First-principles data

* L11 CoPt (R-3m): PBE conventional cell volume (hexagonal axes) 81.63 Å³, number of formula units Z 3, volume per atom 13.61 Å³
* beta-HgS (F-43m): LDA cell volume V (Z = 4) 198.7 Å³
* HfPtNi2Si4 (Pm): PBEsol unit cell volume 114.2 Å³, number of formula units Z 1
* CdGeO5Ti (C2/c): r2SCAN unit cell volume 382.1 Å³, number of formula units Z 4
* AsK2OSn (P21/m): r2SCAN+rVV10 cell volume V 253.5 Å³, number of formula units Z 2
* Br3CsIn (Fm-3m): PBEsol cell volume V 1470 Å³, number of formula units Z 8, volume per atom 36.75 Å³
* C16H17ClN4OS (P-1): r2SCAN+rVV10 cell volume 824.0 Å³, number of atoms in the cell 80
* Al8As5In2P5 (Cm): r2SCAN unit cell volume (40 atoms) 903.5 Å³
* O2Sn (P2/m): HSE06 unit cell volume (Z = 3) 108.3 Å³, volume per atom 12.03 Å³
* AlIn4Sb5 (R3m): r2SCAN conventional cell volume (hexagonal axes, 30 atoms) 1020 Å³
* AlAsInP (Pmm2): PBEsol cell volume V 95.95 Å³, number of formula units Z 1
* NaMnF3 (Pnma): BEEF-vdW volume of the conventional unit cell (Z = 4) 271.0 Å³